compound	symmetry	case	method	remark	result
monoclinic Mg3SSe2	Cc	Se_i	r2SCAN+rVV10 with HSE06 band edges	further charges may be stable	zero phonon line (electron capture at charge +2) 2.89 eV; relaxation energy (electron capture at charge +2) 1.28 eV; emission peak if radiative (electron capture at charge +2) 1.61 eV; emission width at 300 K (electron capture at charge +2) 0.62 eV
MgCN2	R-3m	S on N's site	r2SCAN with HSE06 band edges	-	zero phonon line (hole capture at charge 0) 2.81 eV; relaxation energy (hole capture at charge 0) 1.88 eV; mean phonon energy (hole capture at charge 0) 77 meV; lower bound on the Huang Rhys factor (hole capture at charge 0) 24.4; classical barrier to nonradiative capture (hole capture at charge 0) 0.12 eV
t-hafnium dioxide	-	Eu_Hf	r2SCAN with HSE06 band edges	further charges may be stable	zero phonon line (hole capture at charge -2) 4.15 eV; relaxation energy (hole capture at charge -2) 0.89 eV; mean phonon energy (hole capture at charge -2) 63 meV; lower bound on the Huang Rhys factor (hole capture at charge -2) 14.1; classical barrier to nonradiative capture (hole capture at charge -2) 2.98 eV; emission peak if radiative (hole capture at charge -2) 3.26 eV
rhombohedral La6MoO12	R-3	La_Mo	r2SCAN with HSE06 band edges	further charges may be stable	zero phonon line (electron capture at charge -2) 2.76 eV; relaxation energy (electron capture at charge -2) 0.81 eV; mean phonon energy (electron capture at charge -2) 49 meV; lower bound on the Huang Rhys factor (electron capture at charge -2) 16.5; classical barrier to nonradiative capture (electron capture at charge -2) 1.19 eV; emission peak if radiative (electron capture at charge -2) 1.96 eV
alpha-TeO2	P41212	Cl on O's site	r2SCAN with HSE06 band edges	-	zero phonon line (hole capture at charge -1) 2.82 eV; mean phonon energy (hole capture at charge -1) 46 meV; emission width at 300 K (hole capture at charge -1) 0.54 eV
2H-molybdenum(IV) sulfide	-	Si_Mo	r2SCAN+rVV10 with HSE06 band edges	-	zero phonon line (hole capture at charge -2) 0.81 eV; relaxation energy (hole capture at charge -2) 0.03 eV; emission peak if radiative (hole capture at charge -2) 0.78 eV; emission width at 300 K (hole capture at charge -2) 0.10 eV
hexagonal GaInO3	-	N_O, 2b site (0, 0, 0.25)	r2SCAN with HSE06 band edges	-	zero phonon line (hole capture at charge -1) 2.77 eV; relaxation energy (hole capture at charge -1) 1.26 eV; mean phonon energy (hole capture at charge -1) 43 meV; lower bound on the Huang Rhys factor (hole capture at charge -1) 29.6; classical barrier to nonradiative capture (hole capture at charge -1) 0.45 eV; emission peak if radiative (hole capture at charge -1) 1.51 eV
BiSe2	C2/m	N on Se's site, site 4i at 0.39 0 0.93	r2SCAN+rVV10 with HSE06 band edges	-	zero phonon line (electron capture at charge 0) 0.62 eV; relaxation energy (electron capture at charge 0) 0.53 eV; mean phonon energy (electron capture at charge 0) 38 meV; classical barrier to nonradiative capture (electron capture at charge 0) 0.00 eV
monoclinic Ca5N6Si2	C2/m	Fe_Ca, lattice site 4i, frac. coords [0.09, 0, 0.71]	r2SCAN with HSE06 band edges	-	zero phonon line (electron capture at charge +1) 1.94 eV; relaxation energy (electron capture at charge +1) 0.94 eV; mean phonon energy (electron capture at charge +1) 66 meV; lower bound on the Huang Rhys factor (electron capture at charge +1) 14.3; emission peak if radiative (electron capture at charge +1) 0.99 eV
tetragonal lithium scandate	I41/amd	Zr_Sc	r2SCAN with HSE06 band edges	further charges may be stable	zero phonon line (hole capture at charge 0) 5.11 eV; relaxation energy (hole capture at charge 0) 1.14 eV; mean phonon energy (hole capture at charge 0) 67 meV; lower bound on the Huang Rhys factor (hole capture at charge 0) 17.0; classical barrier to nonradiative capture (hole capture at charge 0) 3.44 eV; emission peak if radiative (hole capture at charge 0) 3.96 eV
β-cadmium diphosphide	P43212	Se_P, 8b site (0.02, 0.02, 0.63)	r2SCAN with HSE06 band edges	further charges may be stable	zero phonon line (hole capture at charge -1) 1.57 eV; relaxation energy (hole capture at charge -1) 0.57 eV; mean phonon energy (hole capture at charge -1) 13 meV; lower bound on the Huang Rhys factor (hole capture at charge -1) 45.3; classical barrier to nonradiative capture (hole capture at charge -1) 0.44 eV; emission peak if radiative (hole capture at charge -1) 1.00 eV
tetragonal Ag2GeHgS4	I-42m	Cr_Ge	r2SCAN with HSE06 band edges	-	zero phonon line (electron capture at charge +1) 0.82 eV; relaxation energy (electron capture at charge +1) 0.19 eV; mean phonon energy (electron capture at charge +1) 37 meV; lower bound on the Huang Rhys factor (electron capture at charge +1) 5.1; classical barrier to nonradiative capture (electron capture at charge +1) 0.53 eV; emission peak if radiative (electron capture at charge +1) 0.63 eV
orthorhombic CaS4Y2	Pnma	Va_Y, multiplicity 4, Wyckoff letter c, fractional position 0.39, 0.25, 0.92	r2SCAN with HSE06 band edges	further charges may be stable	zero phonon line (electron capture at charge -2) 1.26 eV; relaxation energy (electron capture at charge -2) 0.63 eV; mean phonon energy (electron capture at charge -2) 32 meV; lower bound on the Huang Rhys factor (electron capture at charge -2) 19.8; classical barrier to nonradiative capture (electron capture at charge -2) 0.16 eV; emission peak if radiative (electron capture at charge -2) 0.63 eV
argyrodite Ag8GeS6	-	Fe_Ge	r2SCAN with HSE06 band edges	further charges may be stable	zero phonon line (electron capture at charge 0) 0.84 eV; relaxation energy (electron capture at charge 0) 0.18 eV; mean phonon energy (electron capture at charge 0) 27 meV; classical barrier to nonradiative capture (electron capture at charge 0) 0.61 eV; emission peak if radiative (electron capture at charge 0) 0.66 eV; emission width at 300 K (electron capture at charge 0) 0.24 eV
scheelite-type calcium molybdate	I41/a	Mo_i	DFT-HSE06	-	zero phonon line (electron capture at charge +3) 2.90 eV; relaxation energy (electron capture at charge +3) 1.12 eV; mean phonon energy (electron capture at charge +3) 53 meV; lower bound on the Huang Rhys factor (electron capture at charge +3) 21.3; classical barrier to nonradiative capture (electron capture at charge +3) 0.71 eV; emission peak if radiative (electron capture at charge +3) 1.78 eV
triclinic NaO8PrSe2	P-1	H_i	r2SCAN with HSE06 band edges	-	zero phonon line (hole capture at charge -1) 3.14 eV; relaxation energy (hole capture at charge -1) 1.42 eV; mean phonon energy (hole capture at charge -1) 52 meV; classical barrier to nonradiative capture (hole capture at charge -1) 0.52 eV; emission peak if radiative (hole capture at charge -1) 1.72 eV; emission width at 300 K (hole capture at charge -1) 0.73 eV
rhombohedral B6HfO18Sr7	R-3	Va_O, Wyck. 18f, x/a = 0.01, y/b = 0.74, z/c = 0.8	r2SCAN with HSE06 band edges	-	zero phonon line (electron capture at charge +2) 3.16 eV; relaxation energy (electron capture at charge +2) 2.23 eV; emission peak if radiative (electron capture at charge +2) 0.92 eV; emission width at 300 K (electron capture at charge +2) 0.87 eV
hexagonal molybdenum ditelluride	P-6m2	Va_Te, 2g (0, 0, 0.4)	r2SCAN+rVV10 with HSE06 band edges	-	zero phonon line (hole capture at charge -1) 0.91 eV; relaxation energy (hole capture at charge -1) 0.10 eV; mean phonon energy (hole capture at charge -1) 19 meV; lower bound on the Huang Rhys factor (hole capture at charge -1) 5.2; classical barrier to nonradiative capture (hole capture at charge -1) 1.71 eV; emission peak if radiative (hole capture at charge -1) 0.82 eV
cubic Cd3MgS4	P-43m	Va_Mg	r2SCAN+rVV10 with HSE06 band edges	further charges may be stable	zero phonon line (electron capture at charge -1) 1.20 eV; relaxation energy (electron capture at charge -1) 0.61 eV; mean phonon energy (electron capture at charge -1) 18 meV; lower bound on the Huang Rhys factor (electron capture at charge -1) 33.5; classical barrier to nonradiative capture (electron capture at charge -1) 0.15 eV; emission peak if radiative (electron capture at charge -1) 0.60 eV
tetragonal AgF6MgY	P42nm	Va_F, multiplicity 4, Wyckoff letter c, fractional position 0.17, 0.17, 0.51	r2SCAN with HSE06 band edges	further charges may be stable	zero phonon line (hole capture at charge -1) 2.55 eV
orthorhombic yttrium scandate	Ibca	Sc_i	DD-RSH-CAM	further charges may be stable	zero phonon line (hole capture at charge +2) 5.30 eV; relaxation energy (hole capture at charge +2) 0.98 eV; mean phonon energy (hole capture at charge +2) 66 meV; lower bound on the Huang Rhys factor (hole capture at charge +2) 14.9; classical barrier to nonradiative capture (hole capture at charge +2) 4.74 eV; emission peak if radiative (hole capture at charge +2) 4.31 eV
monoclinic silicon diselenide	P21/c	P_Si, 4e Wyckoff site, (x, y, z) = (0.36, 0.2, 0.36)	r2SCAN+rVV10 with HSE06 band edges	-	zero phonon line (electron capture at charge +1) 1.63 eV; relaxation energy (electron capture at charge +1) 0.55 eV; mean phonon energy (electron capture at charge +1) 26 meV; lower bound on the Huang Rhys factor (electron capture at charge +1) 20.9; classical barrier to nonradiative capture (electron capture at charge +1) 0.53 eV; emission peak if radiative (electron capture at charge +1) 1.08 eV
orthorhombic Cd2SeTe2Zn	Cmc21	Va_Cd	r2SCAN+rVV10 with HSE06 band edges	further charges may be stable	zero phonon line (electron capture at charge -1) 1.01 eV; relaxation energy (electron capture at charge -1) 0.33 eV; mean phonon energy (electron capture at charge -1) 13 meV; lower bound on the Huang Rhys factor (electron capture at charge -1) 24.7; classical barrier to nonradiative capture (electron capture at charge -1) 0.35 eV; emission peak if radiative (electron capture at charge -1) 0.68 eV
polar orthorhombic zirconium oxide	-	Co_Zr	r2SCAN with HSE06 band edges	-	zero phonon line (electron capture at charge -1) 3.20 eV; relaxation energy (electron capture at charge -1) 1.10 eV; mean phonon energy (electron capture at charge -1) 64 meV; lower bound on the Huang Rhys factor (electron capture at charge -1) 17.3; classical barrier to nonradiative capture (electron capture at charge -1) 1.00 eV; emission peak if radiative (electron capture at charge -1) 2.10 eV